{"formula": "CuAu-type In0.5Ga0.5As", "case": "hole transport", "xc": "HSE06 with spin–orbit coupling", "thermopower S with 1e+18 carriers/cm³ at 600 K [uV/K]": 526, "thermopower S with 1e+19 carriers/cm³ at 600 K [uV/K]": 337, "thermopower S with 1e+20 carriers/cm³ at 600 K [uV/K]": 172, "thermopower S with 1e+21 carriers/cm³ at 600 K [uV/K]": 69}
{"formula": "In3AsTeSe2", "sg": "Cm", "case": "hole transport", "xc": "r2SCAN with spin–orbit coupling", "remark": "The undoped crystal's own electrons and holes change the coefficient by 10 μV/K or more up to 10¹⁹ per cm³ at 900 K, and the second set's often at heavier doping and lower temperature too. Those values hang on the gap, and on giving electrons and holes the same relaxation time. r2SCAN usually makes a gap too narrow. HSE06 gives these bands a gap of 1.10 eV", "thermopower S with 1e+18 carriers/cm³ at 600 K [uV/K]": 631, "thermopower S with 1e+19 carriers/cm³ at 600 K [uV/K]": 438, "thermopower S with 1e+20 carriers/cm³ at 600 K [uV/K]": 242, "thermopower S with 1e+21 carriers/cm³ at 600 K [uV/K]": 60}
{"formula": "Pb4TiO6", "sg": "Cc", "case": "electrons", "xc": "r2SCAN with spin–orbit coupling", "thermopower S with 1e+18 carriers/cm³ at 600 K [uV/K]": -644, "thermopower S with 1e+19 carriers/cm³ at 600 K [uV/K]": -446, "thermopower S with 1e+20 carriers/cm³ at 600 K [uV/K]": -250, "thermopower S with 1e+21 carriers/cm³ at 600 K [uV/K]": -66}
{"formula": "Mg6SiO8", "sg": "Fm-3m", "case": "conduction-band electrons", "xc": "HSE06 with spin–orbit coupling", "thermopower S with 1e+18 carriers/cm³ at 600 K [uV/K]": -462, "thermopower S with 1e+19 carriers/cm³ at 600 K [uV/K]": -267, "thermopower S with 1e+20 carriers/cm³ at 600 K [uV/K]": -102}
{"formula": "SrInF5 (strontium indium fluoride)", "sg": "C2/c", "case": "hole transport", "xc": "r2SCAN with spin–orbit coupling", "remark": "The holes are so heavy that they may hop rather than move in bands, which the calculation assumes", "thermopower S with 1e+18 carriers/cm³ at 600 K [uV/K]": 877, "thermopower S with 1e+19 carriers/cm³ at 600 K [uV/K]": 679, "thermopower S with 1e+20 carriers/cm³ at 600 K [uV/K]": 481, "thermopower S with 1e+21 carriers/cm³ at 600 K [uV/K]": 283}
{"formula": "thortveitite (Sc2Si2O7)", "sg": "C2/m", "case": "hole transport", "xc": "HSE06 with spin–orbit coupling", "thermopower S with 1e+18 carriers/cm³ at 600 K [uV/K]": 809, "thermopower S with 1e+19 carriers/cm³ at 600 K [uV/K]": 610, "thermopower S with 1e+20 carriers/cm³ at 600 K [uV/K]": 413, "thermopower S with 1e+21 carriers/cm³ at 600 K [uV/K]": 223}
{"formula": "orthorhombic LiBH4", "case": "hole transport", "xc": "r2SCAN with spin–orbit coupling", "thermopower S with 1e+18 carriers/cm³ at 600 K [uV/K]": 813, "thermopower S with 1e+19 carriers/cm³ at 600 K [uV/K]": 615, "thermopower S with 1e+20 carriers/cm³ at 600 K [uV/K]": 419, "thermopower S with 1e+21 carriers/cm³ at 600 K [uV/K]": 238}
{"formula": "BaP2 (barium phosphide)", "sg": "P2_1/c", "case": "hole transport", "xc": "r2SCAN with spin–orbit coupling", "remark": "The undoped crystal's own electrons and holes change the coefficient by 10 μV/K or more up to 10¹⁸ per cm³ at 600 K and up to 10¹⁹ at 900 K, and the second set's often at heavier doping and lower temperature too. Those values hang on the gap, and on giving electrons and holes the same relaxation time. r2SCAN usually makes a gap too narrow. HSE06 gives these bands a gap of 1.12 eV", "thermopower S with 1e+18 carriers/cm³ at 600 K [uV/K]": 678, "thermopower S with 1e+19 carriers/cm³ at 600 K [uV/K]": 491, "thermopower S with 1e+20 carriers/cm³ at 600 K [uV/K]": 301, "thermopower S with 1e+21 carriers/cm³ at 600 K [uV/K]": 139}
{"formula": "Ca4MgS5 (calcium magnesium sulfide)", "sg": "Immm", "case": "hole transport", "xc": "r2SCAN with spin–orbit coupling", "thermopower S with 1e+18 carriers/cm³ at 600 K [uV/K]": 646, "thermopower S with 1e+19 carriers/cm³ at 600 K [uV/K]": 449, "thermopower S with 1e+20 carriers/cm³ at 600 K [uV/K]": 259, "thermopower S with 1e+21 carriers/cm³ at 600 K [uV/K]": 102}
{"formula": "CaO2 (calcium oxide)", "sg": "Immm", "case": "hole transport", "xc": "HSE06 with spin–orbit coupling", "thermopower S with 1e+18 carriers/cm³ at 600 K [uV/K]": 706, "thermopower S with 1e+19 carriers/cm³ at 600 K [uV/K]": 508, "thermopower S with 1e+20 carriers/cm³ at 600 K [uV/K]": 314, "thermopower S with 1e+21 carriers/cm³ at 600 K [uV/K]": 147}
{"formula": "GaGeO3", "sg": "P-31m", "case": "electrons", "xc": "HSE06 with spin–orbit coupling", "thermopower S with 1e+18 carriers/cm³ at 600 K [uV/K]": -430, "thermopower S with 1e+19 carriers/cm³ at 600 K [uV/K]": -237, "thermopower S with 1e+20 carriers/cm³ at 600 K [uV/K]": -84}
{"formula": "Cd2ZnS3 (cadmium zinc sulfide)", "sg": "Imm2", "case": "hole transport", "xc": "HSE06 with spin–orbit coupling", "thermopower S with 1e+18 carriers/cm³ at 600 K [uV/K]": 666, "thermopower S with 1e+19 carriers/cm³ at 600 K [uV/K]": 469, "thermopower S with 1e+20 carriers/cm³ at 600 K [uV/K]": 281, "thermopower S with 1e+21 carriers/cm³ at 600 K [uV/K]": 122}